{"compound": "rhombohedral MoS₂", "method": "r2SCAN+rVV10", "excess energy of the non-polar reference phase over the polar crystal [meV per atom]": 292}
{"compound": "AgAsO₂", "space_group": "C2", "method": "r2SCAN", "excess energy of the non-polar reference phase over the polar crystal [meV per atom]": 58.9}